Computed values

According to r2SCAN+rVV10, amorphous C85Si15 at 2.106 g/cm³ (remark: a learned potential made the glass) has a tensile modulus of 183.631 GPa, an average number of nearest neighbors per atom of 3.208, a bond length (mean) of 1.608 Å, a formation energy per atom (E_form) of 0.574 eV atom⁻¹ and a pressure of -3.664 GPa. At the r2SCAN+rVV10 level, amorphous B31H30Si26N13 at 1.733 g/cm³ (remark: a learned potential made the glass) shows a tensile modulus of 65.232 GPa, an average number of nearest neighbors per atom of 4.265, a bond length (mean) of 1.895 Å, a formation energy per atom (E_form) of -0.157 eV atom⁻¹ and a pressure of -0.746 GPa. At the r2SCAN+rVV10 level, BCNH glass (atomic ratio B:C:N:H = 18:47:14:21, 2.766 g/cc) (remark: a learned potential made the glass) shows a tensile modulus of 443 GPa, an average number of nearest neighbors per atom of 3.64, a bond length (mean) of 1.519 Å, a formation energy per atom (E_form) of 0.138 eV atom⁻¹ and a pressure of 23 GPa.